HfZr3N4 (space group R-3m), (10-11) surface, ending in half a plane of Zr over N, Zr, N and Hf
functional: r2SCAN meta-GGA
surface energy: 2.60 J/m2

Pb3GeO4(4 1 1) slab (space group I-43m, #217)
functional: r2SCAN meta-GGA
remark: perhaps lowered by a distortion
surface energy: 0.02 J/m2

Ac3GaO (space group Pm-3m), (100) surface
functional: r2SCAN meta-GGA
surface energy: 0.59 J/m2

TiMoFe4(1 1 1) slab (space group F-43m, #216)
functional: r2SCAN meta-GGA
surface energy: 2.64 J/m2

Zn2SnSb2(6 0 -1) slab (space group C2/m, #12)
functional: r²SCAN+rVV10
surface energy: 0.56 J/m2

MgZn4Se5(1 0 0) slab (space group I-4, #82), 4.5 Å thick film
functional: DFT (PBEsol)
surface energy: 0.59 J/m2

chalcopyrite InGaSb2(0 0 1) slab, terminated by a half-occupied layer of Sb, with InGa beneath
functional: r²SCAN+rVV10
surface energy: 0.81 J/m2

Fe4Ni5Al10 (space group R-3m), (11-20) surface
functional: r2SCAN meta-GGA
surface energy: 1.91 J/m2

Sr3Ga4(0 1 1) slab (space group Immm, #71), terminated by a half-occupied layer of Sr, with Sr and Ga beneath
functional: r2SCAN meta-GGA
surface energy: 0.82 J/m2

Ag2SiSeS2(1 0 0) slab (space group Imm2, #44)
functional: r²SCAN+rVV10
surface energy: 0.38 J/m2

Sc5PtAu4(1 1 0) slab (space group P4/mmm, #123), 7.1 Å thick film
functional: DFT (PBEsol)
surface energy: 1.30 J/m2

SrPtGa3(1 0 0) slab (space group I4mm, #107), 13.1 Å thick film
functional: DFT (PBEsol)
surface energy: 1.01 J/m2

BaRhF5(1 0 -2) slab (space group C2/c, #15)
functional: r2SCAN meta-GGA
surface energy: 0.38 J/m2

Na3Cd4SbS8(1 0 0) slab (space group P-43m, #215)
functional: r²SCAN+rVV10
remark: perhaps lowered by a distortion
surface energy: 0.18 J/m2

MgZr3Co8(01-18) slab (space group R3m, #160)
functional: r2SCAN meta-GGA
surface energy: 2.29 J/m2

ScPo (scandium polonide) (space group P6_3/mmc, #194), (20-21)-oriented surface
functional: DFT (PBEsol)
surface energy: 0.68 J/m2